DFT results

| crystal | symmetry | functional | remark | result |
|---|---|---|---|---|
| Ag2FeSnSe4 | No. 121 | DFT (r2SCAN) | - | total spin moment 0.00 μB/formula unit |
| TiFe4Zn | No. 216 | mBEEF | doubtful | magnetic moment 6.36 μB per formula unit |